First-principles data

RbPbBr3 (rubidium lead tribromide) (space group Cmcm) / r2SCAN+rVV10 / energy above hull: 8 meV/atom / cohesive energy: 3.13 eV/atom / density: 5.00 g/cm³ / formation energy with spin-orbit coupling: -1.392 eV/atom
CeRhH (space group Cmc2_1) / r2SCAN / energy above hull: 53 meV/atom / cohesive energy: 4.59 eV/atom / density: 7.97 g/cm³
Na2PuO4 (space group Pbam) / r2SCAN / energy above hull: 0.0 meV/atom / cohesive energy: 4.86 eV/atom / density: 6.24 g/cm³ / formation energy with spin-orbit coupling: -2.531 eV/atom
CsK3Mg2Sn2 (space group Pm) / r2SCAN / energy above hull: 12 meV/atom / cohesive energy: 1.88 eV/atom / density: 2.68 g/cm³ / formation energy with spin-orbit coupling: -0.238 eV/atom